Calculated properties

Calculations on CaPdPtGa₂ (P4/nmm) with DFT-r2SCAN yield a unscreened plasma energy of free electrons of 4.28 eV, a least unscreened plasma energy over polarisations of 3.72 eV, a lowest plasmon of 13.68 eV, a plasmonic quality −ε1/ε2 at 633 nm of 0.89, a sunlight absorbed by an opaque piece of 31 % and a daylight through a 10 nm film of 34 %.
Calculations on Zr₃PtAu₂Al₃ (P-62m) with DFT-r2SCAN yield a unscreened plasma energy of free electrons of 2.44 eV, a least unscreened plasma energy over polarisations of 2.01 eV, a lowest plasmon of 15.40 eV, a sunlight absorbed by an opaque piece of 46 %, a daylight through a 10 nm film of 22 % and a width of hyperbolic range of 0.00 eV.
With r²SCAN+rVV10, we obtain for SrCaN (P21/m) a unscreened plasma energy of free electrons of 2.68 eV, a least unscreened plasma energy over polarisations of 0.92 eV, a lowest plasmon of 1.37 eV, an interband onset of 1.76 eV, a width of clear window above plasmon of 0.39 eV and a sunlight absorbed by an opaque piece of 69 %.
With DFT-r2SCAN, we obtain for Mg₃Rh₃Sn (R-3m) a unscreened plasma energy of free electrons of 3.59 eV, a least unscreened plasma energy over polarisations of 3.29 eV, a lowest plasmon of 15.74 eV, a plasmonic quality −ε1/ε2 at 633 nm of 0.11, a sunlight absorbed by an opaque piece of 42 % and a daylight through a 10 nm film of 21 %.
With DFT-r2SCAN, we obtain for K6Hg2O (Fm-3m) a unscreened plasma energy of free electrons of 2.28 eV, a lowest plasmon of 2.64 eV, a width of clear window above plasmon of 0.21 eV, a plasmonic quality −ε1/ε2 at 633 nm of 2.2, a sunlight absorbed by an opaque piece of 46 % and a daylight through a 10 nm film of 86 %.
Calculations on LaPdPtGa₂ (P4/nmm) with DFT-r2SCAN yield a unscreened plasma energy of free electrons of 4.37 eV, a least unscreened plasma energy over polarisations of 2.58 eV, a lowest plasmon of 13.28 eV, a plasmonic quality −ε1/ε2 at 633 nm of 0.56, a sunlight absorbed by an opaque piece of 37 % and a daylight through a 10 nm film of 36 %.
Calculations on HfZnSi (Pnma) with DFT-r2SCAN yield a unscreened plasma energy of free electrons of 2.68 eV, a least unscreened plasma energy over polarisations of 2.56 eV, a lowest plasmon of 17.83 eV, a sunlight absorbed by an opaque piece of 44 %, a daylight through a 10 nm film of 21 % and a width of hyperbolic range of 0.00 eV.
With r²SCAN+rVV10, we obtain for 1T-nickel ditelluride (P-3m1) a unscreened plasma energy of free electrons of 4.98 eV, a least unscreened plasma energy over polarisations of 4.90 eV, a lowest plasmon of 18.46 eV, a plasmonic quality −ε1/ε2 at 633 nm of 0.60, a sunlight absorbed by an opaque piece of 33 % and a daylight through a 10 nm film of 25 %.